Calculated properties

r²SCAN predicts that SrZrO3 in Cmcm has a nearest neighbours (Zr–O) of 2.09 Å and a nearest neighbours (Sr–O) of 2.51 Å.